Computed values

| Crystal | Space group | System | Method | Remark | Result | experiment |
|---|---|---|---|---|---|---|
| orthorhombic CaPdBi | Pnma | (100) surface, 3.7 Å film | PBEsol+DMFT | - | max. long-lived d moment (PM state) 0.015 μ_B; max. instantaneous d moment 0.586 μ_B; ratio of the quasiparticle effective mass to the band mass 1.007 | - |
| tetragonal Ti2Ni2GeSb | I-42d | - | r²SCAN | without LO-TO splitting | highest Γ-point phonon frequency 294 cm⁻¹ | - |
| Na2Li2SeS | P4mm | - | r²SCAN | - | calculated smallest direct band-gap energy Eg,dir 3.44 eV | - |
| tetragonal Ti2CrRh9 | P4/mmm | - | r²SCAN | - | titanium 3d occupation number per atom 2.7; occupied Ti 3d band centre relative to EF -2.46 eV; chromium 3d occupation number per atom 4.9; occupied Cr 3d band centre relative to EF -2.22 eV; rhodium 4d occupation number per atom 8.2; occupied Rh 4d band centre relative to EF -2.94 eV | - |
| La3IrPt2Ga3 | P-62m | - | r²SCAN | metallic, and in good metals electrons carry most of the heat | Pugh ratio (K/G) 2.78; longitudinal sound velocity vL 3.72 km/s; sound velocity vT (shear mode) 1.83 km/s; average acoustic velocity 2.06 km/s; Debye temperature (ΘD) 220 K; minimum lattice thermal conductivity 0.53 W/mK | - |
| Sc3Pd2 | P4/mbm | - | BLYP | doubtful: it includes the strain energy of another functional's geometry | formation energy -0.8 eV/atom | - |
| orthorhombic TiSn2 | Fddd | on the lattice of MoSn2 | HSEsol | - | calculated energy gap 0.0 eV | - |
| trigonal Ba2CoZnO2Se2 | P3m1 | - | SevenNet-0 (machine-learned potential) | not the ground state | GH 16.57 GPa; isotropic Young's modulus in the Voigt–Reuss–Hill (VRH) scheme 44.29 GPa; second-order elastic constant C11 64.23 GPa; second-order elastic constant C12 37.62 GPa; second-order elastic constant C13 33.58 GPa; second-order elastic constant C33 68.12 GPa | - |
| orthorhombic SrCa5Ga6 | Cmmm | - | r²SCAN | - | unscreened free-electron (Drude) plasma energy 5.59 eV; lowest of the three principal unscreened plasma energies 4.33 eV; lowest-energy plasmon 11.25 eV; plasmonic FOM (−Re ε/Im ε) at 633 nm 1.1; total solar absorptance of an opaque surface 31 %; luminous transmittance T_lum for a 10 nm thin film 41 % | - |
| trigonal KIn2AlCl6 | P-3m1 | - | r2SCAN+rVV10 | - | magnitude of the In quadrupole coupling constant 58.1 MHz; highest In NQR frequency 9.68 MHz; electric field gradient Vzz at Al 0.023 ×10²¹ V/m²; quadrupole asymmetry parameter for aluminum 0.00; magnitude of the Al quadrupole coupling constant 0.083 MHz; highest Al NQR frequency 0.025 MHz | - |
| orthorhombic Mo2RuCo5 | Amm2 | - | revTPSS | doubtful: it includes the strain energy of another functional's geometry | formation energy 0.0 eV/atom | - |
| trigonal HfTe2 | P-3m1 | - | vdW-DF-cx | - | magnetization M 0.0 μB/atom | - |
| Sc2Fe3Si | P63/mmc | - | r2SCAN+DMFT at 600 K with a fixed double counting | - | magnetic-ion share of the DMFT DOS at the gap edge where that share is smaller (0 if gapless or if a wide band sets the gap) 0.00 %; mean persistent Fe moment (DMFT) 1.01 μ_B | - |
| rhombohedral Y3In3TiS8 | R-3m | - | r2SCAN+rVV10 | - | phonon band center 169 cm⁻¹; Debye characteristic temperature from the first moment of the phonon spectrum 324 K; widest gap in the phonon density of states 17 cm⁻¹; zero-point vibrational energy (ZPVE) 31.4 meV atom⁻¹; specific heat at constant volume at 298 K 0.382 J/(g K) | - |
| hexagonal WNi7 | P-6m2 | - | r²SCAN | - | lattice constant a 5.013 angstrom; lattice constant c 4.067 angstrom; density 11.16 g/cm³; ⟨dNN⟩ 2.480 angstrom | - |
| orthorhombic La4Co4Tl | Cmc21 | u: 6.6, double counting: fixed, bands: r2scan, kelvin: 600 | r2SCAN+DMFT at 600 K with U = 6.6 eV and a fixed double counting | - | magnetic-ion share of the DMFT DOS at the gap edge where that share is smaller (0 if gapless or if a wide band sets the gap) 0.00 % | - |
| cubic Ag3NbSe4 | P-43m | - | r2SCAN and r2SCAN+rVV10 | - | εs 6 | - |
| Tutton salt Rb2Mn(SO4)2·6H2O | - | - | r2SCAN+U | - | G-modulus 9.4 GPa; Young modulus 25.1 GPa; Poisson's ratio (μ) 0.33; density 2.50 g/cm³; bulk modulus (K) 24.7 GPa; universal elastic anisotropy index 0.64 | density = 2.459 g/cm³ (293 K) |
| MgZn2Se3 | Imm2 | - | r²SCAN | - | density 4.54 g/cm³; energy relative to the most stable decomposition products 13 meV atom⁻¹; cohesive energy (E_coh) 3.08 eV/atom | - |
| monoclinic TeSeO4 | Cc | holes | HSE06 + spin-orbit coupling | - | thermopower S with 1e+18 carriers/cm³ at 900 K 788 μV K⁻¹; thermopower S with 1e+19 carriers/cm³ at 900 K 589 μV K⁻¹; thermopower S with 1e+20 carriers/cm³ at 900 K 391 μV K⁻¹; thermopower S with 1e+21 carriers/cm³ at 900 K 195 μV K⁻¹ | - |
| PtSe2(0001)/Sn(100) interface | - | - | r2SCAN+rVV10 | - | work of separation per unit area 0.57 J/m^2; shortest nearest-neighbor distance across the interface 2.90 angstrom; ΔΦ (PtSe2 relative to Sn) 0.90 eV | - |
| cubic Pd3VTe4 | P-43m | - | r2SCAN+rVV10 | - | average Bader volume of Pd 22.2 Å³; average Bader volume of V 11.8 Å³; average Bader volume of Te 33.3 Å³ | - |
| Sr3CrN3 | P63/m | electrons | HSE06 + spin-orbit coupling | - | peak τ-scaled power factor σS²/τ at 300 K 0.69 ×10¹⁰ W/(m K² s); peak τ-scaled power factor σS²/τ at 600 K 0.61 ×10¹⁰ W/(m K² s); peak τ-scaled power factor σS²/τ at 900 K 0.65 ×10¹⁰ W/(m K² s) | - |
| Cu2SeBr | I-42d | (110) surface | r2SCAN+rVV10 | - | work function Φ 5.7 eV | - |
| C16H12NiO12 | P-1 | - | r2SCAN+rVV10 | - | 45 component of the elastic stiffness tensor in Voigt notation 5.7 GPa; 46 component of the elastic stiffness tensor in Voigt notation -8.3 GPa; 56 component of the elastic stiffness tensor in Voigt notation -12.7 GPa | - |
| MgAl2O4(100)/ZnGa2Se4(100) interface | - | - | r2SCAN+rVV10 | - | shortest nearest-neighbor distance across the interface 1.85 angstrom; interfacial dipole -1.15 eV | - |
| orthorhombic Mn2O3F | Amm2 | - | r2SCAN+U | - | magnetization M 1.2 μB/atom | - |
| SrRuO4Cl | P-1 | 99Ru Mössbauer spectrum | r²SCAN | - | isomer shift at Ru nuclei with respect to a metallic Ru absorber 0.74 mm/s; eQV_zz(Ru) -0.93 mm/s; electric field gradient Vzz at Ru -12.0 ×10²¹ V/m²; quadrupole asymmetry parameter for ruthenium 0.36 | - |
| Al4PAs3 | R3m | - | PBEsol | - | formation energy -0.5 eV/atom | - |
| tetragonal Mg3WIr4 | P4/mmm | - | r²SCAN | - | unscreened free-electron (Drude) plasma energy 2.59 eV; lowest-energy plasmon 19.58 eV; total solar absorptance of an opaque surface 44 %; luminous transmittance T_lum for a 10 nm thin film 18 %; bandwidth of hyperbolic dispersion 0.00 eV; average interband dielectric loss factor ε″ over the 800–2500 nm band 40 | - |
| rhombohedral AuRhTe2 | R-3m | - | r2SCAN+rVV10 | - | Im ε_inter at ħω = 3 eV 11; Im ε_inter at ħω = 5 eV 9.1 | - |
| tetragonal Ca3AuSn2 | P4/mmm | - | r²SCAN | - | electric field gradient Vzz at Sn -23.3 ×10²¹ V/m²; quadrupole asymmetry parameter for tin 0.00 | - |